formula  symmetry  theory  result
Bi$_2$LaSb  P4/mmm, No. 123  r²SCAN+rVV10  field gradient Vzz (La) 3.63 ×10²¹ V/m²; field gradient's asymmetry (La) 0.00; quadrupole coupling size (La) 18.1 MHz; highest NQR line (La) 3.87 MHz; field gradient Vzz (Bi) 58.9 ×10²¹ V/m²; field gradient's asymmetry (Bi) 0.09
Ge$_3$Rh$_6$SiY  P$\bar{6}$m2, No. 187  r2SCAN  field gradient Vzz (Si) 0.53 ×10²¹ V/m²; field gradient's asymmetry (Si) 0.00
GeMgPt$_6$  P4/mmm, No. 123  r2SCAN  field gradient Vzz (Mg) 0.07 ×10²¹ V/m²; field gradient's asymmetry (Mg) 0.00; quadrupole coupling size (Mg) 0.322 MHz; highest NQR line (Mg) 0.097 MHz; field gradient Vzz (Ge) 0.34 ×10²¹ V/m²; field gradient's asymmetry (Ge) 0.00
CdFr$_2$S$_2$  Ibam, No. 72  r²SCAN+rVV10  field gradient Vzz (Fr) -11.9 ×10²¹ V/m²; field gradient's asymmetry (Fr) 0.65; field gradient Vzz (Cd) -3.94 ×10²¹ V/m²; field gradient's asymmetry (Cd) 0.15; field gradient Vzz (S) -6.29 ×10²¹ V/m²; field gradient's asymmetry (S) 0.08
C$_{10}$H$_{16}$CaCuO$_{10}$  P$\bar{1}$, No. 2  r²SCAN+rVV10  field gradient Vzz (Ca) -2.15 ×10²¹ V/m²; field gradient's asymmetry (Ca) 0.22; quadrupole coupling size (Ca) 2.13 MHz; highest NQR line (Ca) 0.453 MHz; field gradient Vzz (Cu) -4.42 ×10²¹ V/m²; field gradient's asymmetry (Cu) 0.28
Nd2Ti3O8Cl2  Pbcn  r2SCAN  field gradient Vzz (Cl) -3.85 ×10²¹ V/m²; field gradient's asymmetry (Cl) 0.94; quadrupole coupling size (Cl) 7.61 MHz; highest NQR line (Cl) 4.33 MHz
C8H5NO4  Pna21  r²SCAN+rVV10  field gradient Vzz (N) -2.55 ×10²¹ V/m²; field gradient's asymmetry (N) 0.07; quadrupole coupling size (N) 1.26 MHz; highest NQR line (N) 0.967 MHz
AgBa$_2$CuN  P2$_1$/m, No. 11  r²SCAN+rVV10  field gradient Vzz (N) 1.72 ×10²¹ V/m²; field gradient's asymmetry (N) 0.57; quadrupole coupling size (N) 0.848 MHz; highest NQR line (N) 0.758 MHz
FeO$_3$Sc  P6$_3$/mmc, No. 194  r²SCAN+U  field gradient Vzz (Fe) -3.36 ×10²¹ V/m²; field gradient's asymmetry (Fe) 0.50; field gradient Vzz (Sc) 4.91 ×10²¹ V/m²; field gradient's asymmetry (Sc) 0.00; quadrupole coupling size (Sc) 26.1 MHz; highest NQR line (Sc) 5.60 MHz
FePO$_4$ (iron(III) phosphate)  P$\bar{1}$, No. 2  r²SCAN+U  field gradient Vzz (Fe) 2.15 ×10²¹ V/m²; field gradient's asymmetry (Fe) 0.35; field gradient Vzz (P) 1.65 ×10²¹ V/m²; field gradient's asymmetry (P) 0.41
AuRb$_2$Sb  Cmcm, No. 63  r²SCAN+rVV10  field gradient Vzz (Rb) -1.60 ×10²¹ V/m²; field gradient's asymmetry (Rb) 0.52; quadrupole coupling size (Rb) 5.17 MHz; highest NQR line (Rb) 2.70 MHz; field gradient Vzz (Sb) -14.4 ×10²¹ V/m²; field gradient's asymmetry (Sb) 0.06
Cs3KTh2S6  C2/m  r²SCAN+rVV10  field gradient Vzz (K) 2.65 ×10²¹ V/m²; field gradient's asymmetry (K) 0.51; quadrupole coupling size (K) 3.86 MHz; highest NQR line (K) 2.01 MHz; field gradient Vzz (Th) 19.0 ×10²¹ V/m²; field gradient's asymmetry (Th) 0.33